Calculated properties

[DFT-r2SCAN] YPtAg₂ intermetallic in #139: formation energy relative to the convex hull = 85 meV atom⁻¹, atomisation energy per atom = 4.48 eV per atom, density of states at the Fermi level = 0.30 per eV per atom, band-structure Sommerfeld coefficient γ_band = 2.84 mJ/(mol K²), density = 11.01 g cm⁻³, formation enthalpy with spin-orbit coupling = -0.570 eV per atom
[DFT-r2SCAN] niobium telluride (Nb₃Te₂) in #11: formation energy relative to the convex hull = 80 meV atom⁻¹, atomisation energy per atom = 5.10 eV per atom, density of states at the Fermi level = 0.54 per eV per atom, band-structure Sommerfeld coefficient γ_band = 6.40 mJ/(mol K²), density = 7.85 g cm⁻³, formation enthalpy with spin-orbit coupling = -0.328 eV per atom
[PBEsol+DMFT] vanadium molybdenum telluride (V₂MoTe₆) in #2: electronic specific-heat coefficient γ = 32.778 mJ/(mol K²)
[DFT-r2SCAN] Cu₄Al intermetallic in #198: vibrational entropy at 50 K = 12.5 J/(mol K), vibrational entropy at 100 K = 48.5 J/(mol K), vibrational entropy at 200 K = 112.0 J/(mol K), vibrational entropy at 298 K = 156.0 J/(mol K), vibrational entropy at 600 K = 239.5 J/(mol K), vibrational entropy at 1000 K = 302.5 J/(mol K)